| Formula | Space group | Functional | Cohesive energy by diffusion Monte Carlo [eV per atom] |
|---|---|---|---|
| Ag1 B1 S2 | I-42d, no. 122 | diffusion Monte Carlo on cohesion (with LDA's fixed nodes) | 4.00 |
| B2 C1 S2 Si1 | P3m1, no. 156 | diffusion Monte Carlo on cohesion (with LDA's fixed nodes) | 5.51 |